{"formula": "SnAuYTe3", "sg": "Pnma", "xc": "r2SCAN+rVV10", "EFG Vzz (Y) [×10²¹ V/m²]": 2.38, "Y-site field-gradient asymmetry parameter": 0.33, "EFG Vzz (Sn) [×10²¹ V/m²]": -4.88, "Sn-site field-gradient asymmetry parameter": 0.80}
{"formula": "MgLiNaO2", "sg": "P3m1", "xc": "r2SCAN", "EFG Vzz (Na) [×10²¹ V/m²]": -0.52, "Na-site field-gradient asymmetry parameter": 0.00, "unsigned quadrupole coupling constant (QCC) of Na [MHz]": 1.31, "highest NQR transition frequency for Na [MHz]": 0.657, "EFG Vzz (Li) [×10²¹ V/m²]": 0.47, "Li-site field-gradient asymmetry parameter": 0.00}
{"formula": "ZnZrMgSc", "sg": "P4mm", "xc": "r2SCAN", "EFG Vzz (Sc) [×10²¹ V/m²]": -0.60, "Sc-site field-gradient asymmetry parameter": 0.00, "unsigned quadrupole coupling constant (QCC) of Sc [MHz]": 3.21, "highest NQR transition frequency for Sc [MHz]": 0.688, "EFG Vzz (Mg) [×10²¹ V/m²]": 0.04, "Mg-site field-gradient asymmetry parameter": 0.00}
{"formula": "HfInCuSe3", "sg": "Cmcm", "xc": "r2SCAN", "EFG Vzz (Cu) [×10²¹ V/m²]": 0.67, "Cu-site field-gradient asymmetry parameter": 0.81, "unsigned quadrupole coupling constant (QCC) of Cu [MHz]": 3.58, "highest NQR transition frequency for Cu [MHz]": 1.98, "EFG Vzz (In) [×10²¹ V/m²]": -1.57, "In-site field-gradient asymmetry parameter": 0.43}